GGA-PBEsol run on Ga3AsBi2 [Imm2] finished: cell volume = 341.5 Å³, number of formula units Z = 2, volume per atom = 28.46 Å³